DFT results

With optB86b-vdW, we obtain for monoclinic AgSnP₂Se₆ in C2, monoclinic a volume of the unit cell of 505.6 Å³ and a number of atoms in the cell of 20.